tetragonal Na6CdO4 [P42/nmc] / r²SCAN / vibrational entropy (50 K) 16 J/(mol K) / vibrational entropy (100 K) 68 J/(mol K) / vibrational entropy (200 K) 184 J/(mol K) / vibrational entropy (298 K) 274 J/(mol K) / vibrational entropy (600 K) 453 J/(mol K) / vibrational entropy (1000 K) 590 J/(mol K)
trigonal Cu2ScCrO4 [P-3m1] / r2SCAN+U / vibrational entropy (50 K) 14.4 J/(mol K) / vibrational entropy (100 K) 45.6 J/(mol K) / vibrational entropy (200 K) 108.0 J/(mol K) / vibrational entropy (298 K) 162.4 J/(mol K) / vibrational entropy (600 K) 281.6 J/(mol K) / vibrational entropy (1000 K) 379.2 J/(mol K)